Computed values

* Nb2Lu4O11 (space group P2, #3): r2SCAN total spin moment 0.00 μB per formula unit